hexagonal MnP2 (manganese diphosphide) (P6/mmm, no. 191) by PET-OMat-S (machine-learned potential) (remark: not the ground state; doubtful: it relaxed to a cell whose proportions differ from the given one's by over 8%) → conventional cell volume 41.48 Å³, number of atoms in the cell 3, volume per atom 13.83 Å³
orthorhombic Ti3InO (Cmmm, no. 65) by r²SCAN → unit cell volume 303.9 Å³, number of atoms in the cell 20
rhombohedral V2AuN (R-3m, no. 166) by r²SCAN → unit-cell volume (hexagonal axes) 148.2 Å³, number of formula units Z 3, volume per atom 12.35 Å³
orthorhombic ThFe5Al7 (Imm2, no. 44) by r²SCAN → cell volume V 387.4 Å³, number of atoms in the cell 26
monoclinic Cd2HgSeTe2 (Cm, no. 8) by PET-OMAD-S (machine-learned potential) → volume of the conventional unit cell (12 atoms) 387.0 Å³
hexagonal RbAgSe (P-6m2, no. 187) by r2SCAN+rVV10 → volume of the conventional unit cell (Z = 1) 87.03 Å³, volume per atom 29.01 Å³
rock-salt calcium oxide (Fm-3m, no. 225) by HSE12 → unit-cell volume (8 atoms) 109.9 Å³
tetragonal PbCdTe2 (P-421m, no. 113) by r2SCAN+rVV10 → volume of the conventional unit cell (Z = 2) 267.8 Å³, volume per atom 33.48 Å³